MgWO4 (magnesium tungsten oxide) (space group P-1, no. 2) by a learned potential, harmonic, at constant volume, without any electrons' part, on a structure that the potential relaxed and DFT didn't -> harmonic phonon heat capacity at 298 K calculated with a machine-learned potential 107.4 J/(mol K) [experiment: MgWO4 (P2/c): heat capacity 26.14 cal/(mol K) (298 K)]
Zr2VPtN (zirconium vanadium platinum nitride) (space group P4/mmm, no. 123) by DFT-r2SCAN -> E_above_hull 40 meV atom⁻¹, E_coh 6.54 eV atom⁻¹, DOS at the Fermi level 0.16 per eV per atom, Sommerfeld constant without mass enhancement 1.90 mJ/(mol K²), crystal density 9.41 g cm⁻³, heat of formation with spin-orbit effects included -1.235 eV atom⁻¹
Nb3CN2 (space group Amm2, no. 38) by PBEsol+DMFT -> Sommerfeld constant 3.486 mJ/(mol K²)
BaAuAl2Ge (barium gold aluminum germanide) (space group I4mm, no. 107) by DFT-r2SCAN -> E_above_hull 0.0 meV atom⁻¹, E_coh 3.91 eV atom⁻¹, DOS at the Fermi level 0.28 per eV per atom, Sommerfeld constant without mass enhancement 3.35 mJ/(mol K²), crystal density 6.81 g cm⁻³, heat of formation with spin-orbit effects included -0.628 eV atom⁻¹
HfYB4 (space group Pmmm) by DFT-PBEsol -> lowest optical-branch frequency at the BZ center (negative for an imaginary mode) 183.0 cm⁻¹, linear CTE α_avg (300 K) 5.376 10⁻⁶/K, thermodynamic Grüneisen parameter γth at 300 K 1.313, Cp at 300 K 102.42 J/(mol K), entropy at 298.15 K 86.34 J/(mol K)
Sr2Pd5Si3 (space group Ibam) by DFT-r2SCAN -> E_above_hull 41 meV atom⁻¹, E_coh 4.55 eV atom⁻¹, DOS at the Fermi level 0.41 per eV per atom, Sommerfeld constant without mass enhancement 9.8 mJ/(mol K²), crystal density 6.91 g cm⁻³
Mn5Pt intermetallic (space group Cmmm, no. 65), sheared by +3.38% between the [001] and [100] axes by PBEsol+DMFT -> Sommerfeld constant 69.00 mJ/(mol K²)
Ca3IrN3 (calcium iridium nitride) (space group Cmcm, no. 63) by DFT-r2SCAN -> E_above_hull 0.0 meV atom⁻¹, E_coh 4.80 eV atom⁻¹, DOS at the Fermi level 0.42 per eV per atom, Sommerfeld constant without mass enhancement 6.86 mJ/(mol K²), crystal density 5.41 g cm⁻³, heat of formation with spin-orbit effects included -0.837 eV atom⁻¹
CoPd6Cu3 (space group P21/m) by DFT-r2SCAN -> E_above_hull 32 meV atom⁻¹, E_coh 4.15 eV atom⁻¹, DOS at the Fermi level 0.46 per eV per atom, Sommerfeld constant without mass enhancement 10.8 mJ/(mol K²), crystal density 10.76 g cm⁻³
Y2Ni4GaSi3 (space group P-4m2) by DFT-r2SCAN -> E_above_hull 5 meV atom⁻¹, E_coh 5.19 eV atom⁻¹, DOS at the Fermi level 0.54 per eV per atom, Sommerfeld constant without mass enhancement 12.8 mJ/(mol K²), crystal density 6.29 g cm⁻³
Nb3SiN (space group Cmcm, no. 63), (1 1 0) slab, 9.4 Å thick by PBEsol+DMFT -> Sommerfeld constant 10.495 mJ/(mol K²)
LiTl2MnCl6 (lithium thallium manganese chloride) (space group P-3m1, no. 164) by r²SCAN+U+rVV10 -> E_above_hull 51 meV atom⁻¹, DOS at the Fermi level 0.27 per eV per atom, Sommerfeld constant without mass enhancement 6.3 mJ/(mol K²), crystal density 4.77 g cm⁻³, heat of formation with spin-orbit effects included -1.358 eV atom⁻¹